DFT results

Al₂PAs [P-4m2], +2% equibiaxial strain in (001)
functional: PBE
remark: doubtful
conduction-band effective mass: 0.29 m_0

HoCu3Br6 [R3]
functional: HSE06
remark: 4f levels left out
theoretical VBM–CBM gap: 3.96 eV